Crystal & Symmetry & measured & Method & Remark & Result \\
\hline
Zr–Al–O glass (23.6 at.% Zr, 11.6 at.% Al and 64.7 at.% O) & - & - & r²SCAN+rVV10 & a learned potential made the glass & density 4.86 g/cm³ \\
BaAlO4 & P-1 & - & r²SCAN & - & density 4.06 g/cm³; energy above competing phases 50 meV/atom; cohesive energy 5.25 eV/atom \\
amorphous Ge25As16Si13Se46 & - & - & a learned potential & - & density 4.101 g/cm³; number density 35.218 atoms/nm³; mean coordination 2.914 \\
Ge–Ta–O glass (15.7 at.% Ge, 15.1 at.% Ta and 69.2 at.% O) & - & - & r²SCAN+rVV10 & a learned potential made the glass & density 5.777 g/cm³; Young's modulus 76.813 GPa; mean coordination of the cations 4.888; mean bond length 1.865 Å; formation energy -2.392 eV/atom \\
amorphous Sn71Ge15Ga14 oxide & - & - & r²SCAN+rVV10 & a learned potential made the glass & density 6.055 g/cm³; Young's modulus 115.151 GPa; mean coordination of the cations 5.557; mean bond length 2.019 Å; formation energy -1.743 eV/atom \\
Bi7Cs3O9Te3 & P63cm & - & r²SCAN & - & density 5.51 g/cm³; energy above competing phases 76 meV/atom; cohesive energy 3.41 eV/atom \\
Ti-Ag-In compound Ti6AgIn & Amm2 & - & r²SCAN & - & density 5.92 g/cm³; energy above competing phases 81 meV/atom; cohesive energy 4.21 eV/atom; states at Fermi level 0.71 per eV per atom \\
Be10O7N2 & P3m1 & - & r²SCAN & - & density 2.93 g/cm³; energy above competing phases 38 meV/atom; cohesive energy 6.03 eV/atom \\
CuInTe2 (copper indium telluride) & P41212 & CuInTe2 (I-42d): cohesive energy 2.78 eV per atom (heat of atomization); CuInTe2 (chalcopyrite, I-42d): density 6.02 g/cm³ & r²SCAN+rVV10 & - & density 5.74 g/cm³; energy above competing phases 70 meV/atom; cohesive energy 3.21 eV/atom \\
BaCuF5 (barium copper fluoride) & Imma & - & r²SCAN & - & density 4.61 g/cm³ \\
Sn–In–Al–Ga–O glass (14.8 at.% Sn, 10.4 at.% In, 9.3 at.% Al, 2.6 at.% Ga and 63 at.% O) & - & - & r²SCAN+rVV10 & a learned potential made the glass & density 5.965 g/cm³; Young's modulus 135 GPa; mean coordination of the cations 5.52; mean bond length 2.037 Å; formation energy -2.12 eV/atom \\
Al–Zr–Mg–O glass (23.4 at.% Al, 10.2 at.% Zr, 5.5 at.% Mg and 60.9 at.% O) & - & - & r²SCAN+rVV10 & a learned potential made the glass & density 3.87 g/cm³ \\
Ca2LaYGa4Si2Ge2 & C2/m & - & r²SCAN & - & density 4.928 g/cm³; mean distance to the nearest neighbour 2.641 Å; lattice constant b 4.116 Å; lattice constant c 7.104 Å; β of the conventional cell 111.2 °; mean distance from Ge to its 3 nearest neighbours 2.481 Å \\
Sc2Se (scandium selenide) & Pnma & - & r²SCAN & - & density 4.55 g/cm³ \\
In4BP4Sb & Imm2 & - & r²SCAN & - & density 4.931 g/cm³; mean distance to the nearest neighbour 2.456 Å; lattice constant a 3.962 Å; lattice constant b 4.078 Å; lattice constant c 29.83 Å; mean distance from the B site to its 4 nearest neighbours 2.222 Å \\
La5Zn2O2 (lanthanum zinc oxide) & Ima2 & - & r²SCAN+rVV10 & - & density 6.09 g/cm³; energy above competing phases 74 meV/atom; cohesive energy 4.82 eV/atom; states at Fermi level 0.54 per eV per atom \\